compound, symmetry, method, result
Pt1 Ru2, "P-62m, hexagonal", DFT (PBE), volume of the unit cell (6 atoms) 86.02 Å³; volume per atom 14.34 Å³
F2 Mg1, "Fd-3m, cubic", r²SCAN+rVV10, unit cell volume (Z = 8) 632.9 Å³; volume per atom 26.37 Å³
rock-salt SrTe, -, MACE-MPA-0 (machine-learned potential), unit cell volume 302.9 Å³; number of atoms in the cell 8
Mg1 Pb1 S1 Se1, "R3m, rhombohedral", PET-OMat-S (machine-learned potential), "unit cell volume (hexagonal axes, Z = 3) 286.0 Å³; volume per atom 23.83 Å³"
Ag2 Ba1 Se4 Si1, "I-42m, tetragonal", AM05, conventional cell volume (16 atoms) 411.6 Å³; volume per atom 25.73 Å³
Cd1 N1 Se3, "C2/m, monoclinic", DFT (LDA), volume of the conventional unit cell 416.6 Å³; number of formula units Z 4
Ir3 La1 Si7, "R-3c, rhombohedral", DFT (r2SCAN), volume of the unit cell (hexagonal axes) 1039 Å³; number of formula units Z 6; volume per atom 15.74 Å³
cubic GaAs, -, DFT (PBE), volume of the unit cell 192.0 Å³; number of atoms in the cell 8
Mn5 Nb1 O12, "C2/m, monoclinic", DFT (r2SCAN), cell volume V (36 atoms) 351.0 Å³
Al1 Sb1 Se3, "C2/m, monoclinic", MACE-MPA-0+D3(BJ) (machine-learned potential), conventional cell volume 537.5 Å³; number of atoms in the cell 20
La1 P1 Pd2, "Cmmm, orthorhombic", DFT (PBEsol), unit cell volume 303.2 Å³; number of formula units Z 4; volume per atom 18.95 Å³
MgLaZn2In, F222, rev-vdW-DF2, volume of the unit cell 447.6 Å³; number of atoms in the cell 20